r2SCAN gives sodium silver hafnium telluride (NaAg3HfTe4) in No. 215 a total moment μ_tot of 0.00 μB per formula unit.

HSE06 gives the Co-Au compound Co7Au in No. 225 (remark: another spin order may be lower) a total moment μ_tot of 14.22 μB per formula unit.

r2SCAN predicts that VTaGeC in No. 187 has a total moment μ_tot of 0.00 μB per formula unit.

SCAN gives In2MoSbO8 in No. 65 (remark: other calculations of this phase find no net moment) a total moment μ_tot of 1.00 μB per formula unit.

r2SCANh gives praseodymium yttrium hydride (PrY3H6) in No. 166 (remark: 4f moments left out) a total moment μ_tot of 0.00 μB per formula unit.

r2SCAN predicts that Hf3CO4 in No. 166 has a total moment μ_tot of 0.00 μB per formula unit.

r2SCAN predicts that BaSi6N8 in No. 44 has a total moment μ_tot of 0.00 μB per formula unit.

r2SCAN predicts that platinum silicide (Pt5Si2) in No. 87 has a total moment μ_tot of 0.00 μB per formula unit.

r2SCAN predicts that GaBa2GeN in No. 11 has a total moment μ_tot of 0.00 μB per formula unit.

HSE06 gives titanium vanadium oxide (TiV3O8) in No. 10 (remark: another spin order may be lower) a total moment μ_tot of 3.0 μB per formula unit.

r2SCAN predicts that lead scandium nitride (Pb2Sc4N3) in No. 164 has a total moment μ_tot of 0.49 μB per formula unit.

r2SCAN gives the Ca-Mn-Ir compound Ca2MnIr3 in No. 166 a total moment μ_tot of 0.00 μB per formula unit.

r2SCAN+rVV10 predicts that Hf2OsBr2 in I4/mmm has a total moment μ_tot of 0.29 μB per formula unit.

r2SCAN+rVV10 gives Cd15Hg16Ag4Pd14S10 in No. 115 a total moment μ_tot of 0.00 μB per formula unit.

PBEsol predicts that NaLiTiCoO4 in Cm (remark: another spin order may be lower) has a total moment μ_tot of 3.00 μB per formula unit.

r2SCAN+D4 gives ErSeI in No. 59 (remark: 4f moments left out) a total moment μ_tot of 0.00 μB per formula unit.

r2SCAN+U gives Mn5Ba4Rb2TeO18 in No. 164 a total moment μ_tot of 0.00 μB per formula unit.

r2SCAN predicts that Ta6TiC3S6 in No. 12 has a total moment μ_tot of 1.47 μB per formula unit.

r2SCAN gives the Hf-Cr-Pd compound Hf2CrPd in No. 123 a total moment μ_tot of 1.09 μB per formula unit.

r2SCAN+rVV10 gives Mn2TeCl2 in Ibam a total moment μ_tot of 0.00 μB per formula unit.

r2SCANh predicts that MgTcB2O6 in No. 148 (remark: the magnetic order is undecided) has a total moment μ_tot of 0.00 μB per formula unit.

r2SCAN predicts that BaNi2Si2 in Cmcm has a total moment μ_tot of 0.00 μB per formula unit.

r2SCAN+rVV10 gives AgIn2AsSe2 in Cm a total moment μ_tot of 0.00 μB per formula unit.

LDA predicts that the Hf-Cu-Co compound Hf2CuCo3 in No. 194 has a total moment μ_tot of 0.00 μB per formula unit.

r2SCAN+rVV10 gives tetragonal mercuric oxide a total moment μ_tot of 0.00 μB per formula unit.

PBEsol predicts that CrMoNi6 in Pmm2 (remark: another spin order may be lower) has a total moment μ_tot of 1.53 μB per formula unit.

r2SCAN predicts that manganese hafnium nitride (Mn3Hf2N4) in No. 8 has a total moment μ_tot of 0.00 μB per formula unit.

r2SCAN+U predicts that Co4O3(AsO4)2 in P-1 has a total moment μ_tot of 0.00 μB per formula unit.

LAK predicts that the Co-Mo-Al compound Co2MoAl in No. 225 has a total moment μ_tot of 3.00 μB per formula unit.

r2SCAN predicts that TaCu2AgTe2S2 in No. 3 has a total moment μ_tot of 0.00 μB per formula unit.

r2SCAN predicts that calcium yttrium tin telluride (CaY2SnTe2) in No. 164 has a total moment μ_tot of 0.00 μB per formula unit.

r2SCAN predicts that Na2PtAs2 in P4/mbm has a total moment μ_tot of 0.00 μB per formula unit.